Within HSE06+D3, orthorhombic Ba₅(BO₃)₃F (space group Pnma, #62) is found to have a formation energy from the elements of -3.10 eV per atom.